Calculated properties

With HSE, we obtain for orthorhombic ScCoGeC (space group Pmc2₁, no. 26) a cell volume of 338.3 Å³ and a number of atoms in the cell of 24. With r2SCANh, we obtain for triclinic PdSb₃₂O₄₇ (space group P1, no. 1) a cell volume (80 atoms) of 1382 Å³. With r²SCAN, we obtain for Mg2Au8Ga (space group Immm) a cell volume (Z = 2) of 388.5 Å³ and a volume per atom of 17.66 Å³. With SevenNet-0+D3(BJ) (machine-learned potential), we obtain for monoclinic ZrCl₄ (space group P2/c, no. 13) a cell volume (10 atoms) of 269.2 Å³. With r²SCAN, we obtain for cubic Sn₃Si₅ (space group P4̄3m, no. 215) a cell volume of 201.7 Å³, a number of formula units Z of 1 and a volume per atom of 25.21 Å³. Calculations on rhombohedral Cd₄STe₃ (space group R3m, no. 160) with GGA-PBEsol yield a cell volume (hexagonal axes) of 761.5 Å³, a number of atoms in the cell of 24 and a volume per atom of 31.73 Å³. With HSE, we obtain for rhombohedral ZrTiSn₂O₆ (space group R3, no. 146) a cell volume (hexagonal axes, 30 atoms) of 552.9 Å³ and a volume per atom of 18.43 Å³. Calculations on tetragonal KLiO (space group I4/mmm, no. 139) with HSE yield a cell volume of 474.1 Å³ and a number of atoms in the cell of 24. With PET-MAD-S 1.6 (machine-learned potential), we obtain for K2HfPoO6 (space group Fm-3m) a cell volume of 556.2 Å³, a number of formula units Z of 4 and a volume per atom of 13.90 Å³. Calculations on C15 HfZn₂ (space group Fd3̄m, no. 227) with BLYP yield a cell volume (24 atoms) of 415.2 Å³. With HISS, we obtain for monoclinic IrCuAl₄ (space group C2/m, no. 12) a cell volume (Z = 2) of 168.9 Å³. With GGA-PBE, we obtain for tetragonal Y₅Co₁₅C₄ (space group P4/mmm, no. 123) a cell volume of 294.7 Å³ and a number of formula units Z of 1. With r2SCAN+rVV10, we obtain for rhombohedral Mg₄ZnSe₅ (space group R3m, no. 160) a cell volume (hexagonal axes) of 758.7 Å³, a number of formula units Z of 3 and a volume per atom of 25.29 Å³. Calculations on BiAsSe3 (space group Pnma) with HSE06+D3 yield a cell volume (Z = 4) of 494.2 Å³. Calculations on MgCdTe2 (space group Cm) with r²SCAN yield a cell volume of 551.4 Å³ and a number of atoms in the cell of 16. With HISS+SOC, we obtain for tetragonal Co₂HfSi₂ (space group I4/mmm, no. 139) a cell volume (Z = 2) of 127.7 Å³ and a volume per atom of 12.77 Å³. Calculations on orthorhombic ZrGeTe₄ (space group Cmc2₁, no. 36) with PET-OMat-S (machine-learned potential) yield a cell volume (24 atoms) of 755.4 Å³. With EAM (force field), we obtain for tetragonal Ti₂Ta₅ (space group I4/mmm, no. 139) a cell volume of 251.8 Å³ and a number of atoms in the cell of 14. Calculations on KLi2CrF6 (space group P-31m) with r2SCAN+U yield a cell volume of 143.9 Å³ and a number of atoms in the cell of 10. With r²SCAN, we obtain for RbBeSbF6 (space group P21) a cell volume (18 atoms) of 305.3 Å³ and a volume per atom of 16.96 Å³. Calculations on Cs₂SnI₆ double perovskite with GGA-PBE yield a cell volume (36 atoms) of 1747 Å³ and a volume per atom of 48.52 Å³. Calculations on monoclinic LiCrW₂O₈ (space group P2, no. 3) with r²SCAN yield a cell volume (Z = 1) of 126.8 Å³ and a volume per atom of 10.57 Å³. With GGA-PBEsol, we obtain for cubic Ba₂ZrSnO₆ (space group Fm3̄m, no. 225) a cell volume of 575.7 Å³ and a number of formula units Z of 4. Calculations on monoclinic SrCoNiP₂ (space group C2, no. 5) with r²SCAN yield a cell volume of 499.4 Å³, a number of atoms in the cell of 30 and a volume per atom of 16.65 Å³.